r2SCAN+rVV10 gives C₃H₇ClOSn (space group P2₁/c) a calculated band gap of 3.45 eV.